DFT results

formula; space group; functional; slope of ln(magnetic moment) vs. ln(volume); bulk modulus (K) [GPa]
HfTi2Al; P4/mmm; r2SCAN; 4.43; 104
tetragonal ScSi₄TiZr₄; No. 83; r2SCAN; 2.18; 131
monoclinic Cl₈Mn₃Na; No. 12; r2SCAN+U+rVV10; 0.07; 17.8
Ba5Sr5In2; C2/m; r2SCAN; 0.56; 12.7
orthorhombic CuIrSr; No. 74; r2SCAN; 3.60; 101
tetragonal BaO₄ScSr; No. 107; r2SCAN; 0.33; 100
monoclinic AuCu₂Sc₈; No. 12; r2SCAN; 1.95; 67.4
tetragonal CrFeP₂Sr; No. 119; r2SCAN; 0.82; 63.3